First-principles data

Task: estimate the PBEsol result for spinel ZnGa2O4 (Fd-3m).
Answer: volume of the conventional unit cell (Z = 8) 582.7 Å³

Q: What does r2SCAN give for InYSiO4 (Pnma, no. 62)?
A: The unit-cell volume (Z = 4) is 410.2 Å³.

Q: What does PBE+U give for Ta3Eu2RbO10 (P4/mmm, no. 123)?
A: The volume of the conventional unit cell (Z = 1) is 243.7 Å³ and the volume per atom is 15.23 Å³.

Task: estimate the r²SCAN+rVV10 result for In2CdS4 (Fd-3m, no. 227).
Answer: unit cell volume 1285 Å³, number of atoms in the cell 56 and volume per atom 22.95 Å³

Q: What does r²SCAN+rVV10 give for Rb2PtBr2Cl3 (I4/mmm)?
A: The unit cell volume (32 atoms) is 995.5 Å³.

Q: What does HSE06+D3(BJ) give for C6H8N2O2 (P21/c, no. 14)?
A: The volume of the conventional unit cell is 313.9 Å³, the number of formula units Z is 2 and the volume per atom is 8.719 Å³.

Q: What does r2SCAN give for Al2InHf9 (P4/mmm, no. 123)?
A: The cell volume is 247.3 Å³ and the number of formula units Z is 1.

Task: estimate the PBE result for Ga3AlAs2Bi2 (Cm, no. 8).
Answer: unit-cell volume 452.2 Å³ and number of formula units Z 2

Q: What does r²SCAN+rVV10 give for Rb2Na (P63/mmc)?
A: The conventional cell volume is 447.7 Å³ and the number of formula units Z is 2.

Q: What does MS1 give for Ag4Be2SiGeS8 (Amm2, no. 38)?
A: The cell volume (32 atoms) is 624.3 Å³.

Q: What does PBEsol give for Sn2PbSrO6 (P42/mcm, no. 132)?
A: The unit cell volume (20 atoms) is 267.5 Å³ and the volume per atom is 13.37 Å³.

Q: What does r2SCAN give for BeHgS2 (I-42d, no. 122)?
A: The volume of the conventional unit cell is 307.4 Å³ and the number of formula units Z is 4.

Q: What does PET-OMat-S+D3(BJ) (machine-learned potential) give for InSc3N4 (P21/m, no. 11)?
A: The unit cell volume is 185.4 Å³ and the number of atoms in the cell is 16.

Task: estimate the MACE-MPA-0 (machine-learned potential) result for PtZnLa2O6 (C2/m, no. 12).
Answer: cell volume (20 atoms) 260.6 Å³ and volume per atom 13.03 Å³

Q: What does HSE06 give for Al4SiC4 (Pnma, no. 62)?
A: The volume of the conventional unit cell is 400.7 Å³, the number of atoms in the cell is 36 and the volume per atom is 11.13 Å³.

Q: What does r2SCAN give for InAu6Pd (I4/mmm, no. 139)?
A: The conventional cell volume (Z = 2) is 280.2 Å³.